Calculated properties

## CaFeNiSi2 [C2]
DFT (PBEsol) results
unit cell volume (30 atoms): 443.2 Å³